DFT results

When a (0 0 1)-oriented Sr2SnSbAs surface (#11) (top layer SrSb, then Sn, from the bulk band edges) is calculated with r2SCAN+rVV10, the surface ionisation energy is 3.56 eV.
We ran r2SCAN on a (0 0 1)-oriented Cu3Nb2O8 surface (#2) and found that its surface ionisation energy is 6.93 eV.
When the (310) surface of GaAl2N3 (Cmc21) is calculated with r2SCAN, the surface ionisation energy is 5.81 eV.
When a (11-20)-oriented CaLaAsSe surface (#160) (d_slab = 8.6 Å) is calculated with HSE06, the surface ionisation energy is 4.23 eV.
We ran HSE06 on a (0 0 1)-oriented brownmillerite-type Ca2MnFeO5 surface (top layer 2 O, then O, from the bulk band edges) and found that its surface ionisation energy is 6.41 eV.
When a (1 0 0)-oriented defect chalcopyrite zinc aluminum selenide surface (top layer a half layer of Se, then ZnAl2, from the bulk band edges) is calculated with HSE06, the surface ionisation energy is 7.44 eV.
We ran HSE06 on a (0 0 1)-oriented InSb(P2O7)2 surface (#33) (top layer 2 O, then O, from the bulk band edges) and found that its surface ionisation energy is 11.07 eV.
We ran r2SCAN+rVV10 on a (1 0 1)-oriented BaAu2S2 surface (#141) (top layer a half layer of Au, then BaS, from the bulk band edges) and found that its surface ionisation energy is 4.51 eV.
We ran r2SCAN on a (10-10)-oriented phase II cesium nitrate surface (top layer O, then O and O, from the bulk band edges) and found that its surface ionisation energy is 6.24 eV.
When a (1 1 0)-oriented Gd3Y13O24 surface (#5) (top layer YO3, then 2 Y, from the bulk band edges) is calculated with r2SCAN, the surface ionisation energy is 4.96 eV.
When a (1 0 0)-oriented ordered Hg0.5Zn0.5Se0.5Te0.5 surface (#31) (d_slab = 8.5 Å) is calculated with r2SCAN+SOC, the surface ionisation energy is 5.38 eV.
We ran r2SCAN on the (110) surface of ZnBeSe2 (Pmc21) (ending in ZnBeSe2 over ZnBeSe2, from the bulk band edges) and found that its surface ionisation energy is 5.90 eV.
We ran HSE06 on a (1 0 1)-oriented barium diphosphate surface (#62) (top layer Ba, then BaO2 and PO3, from the bulk band edges) and found that its surface ionisation energy is 5.16 eV.
We ran HSE06 on a (1 0 0)-oriented ordered In0.5Ga0.5N surface (#26) (top layer InN, then GaN, from the bulk band edges) and found that its surface ionisation energy is 5.32 eV.
We ran r2SCAN+rVV10 on a (0 0 1)-oriented DyHCl2 surface (#11) (remark: 4f levels left out) and found that its surface ionisation energy is 7.44 eV.
We ran HSE06 on the (01-12) surface of Ag3MnSc3S8 (R-3m) (ending in S (out of AgMnScS4) over S, from the bulk band edges) and found that its surface ionisation energy is 6.17 eV.
We ran HSE06 on a (1 0 0)-oriented BaCu2O2 surface (#141) (top layer a half layer of Cu, then BaCuO2, from the bulk band edges) and found that its surface ionisation energy is 4.08 eV.
We ran HSE06 on a (0 0 1)-oriented SrCl2·2H2O surface (#15) (top layer H, then O and H, from the bulk band edges) and found that its surface ionisation energy is 8.00 eV.
When a (1 0 1)-oriented AgMg2InSe4 surface (#121) (top layer a half layer of Ag, then Se, from the bulk band edges) is calculated with HSE06, the surface ionisation energy is 6.37 eV.
When the (10-10) surface of BaCoO2 (P3121) (ending in half a plane of CoO over Ba, from the bulk band edges) is calculated with r2SCAN+U, the surface ionisation energy is 3.05 eV.
When the (010) surface of Ca6Ni5O15 (P21) (ending in Ca over O, from the bulk band edges) is calculated with r2SCAN+U, the surface ionisation energy is 4.37 eV.
We ran HSE06 on the (20-1) surface of Ag2B2SeS3 (C2) (ending in half a plane of Se over B, from the bulk band edges) and found that its surface ionisation energy is 6.16 eV.
When a (1 0 1)-oriented BaLa2MnS5 surface (#140) (top layer La, then S, from the bulk band edges) is calculated with HSE06, the surface ionisation energy is 4.60 eV.
When a (1 0 1)-oriented TlAgTe surface (#62) (top layer Tl, then Tl and Te, from the bulk band edges) is calculated with r2SCAN+rVV10, the surface ionisation energy is 4.23 eV.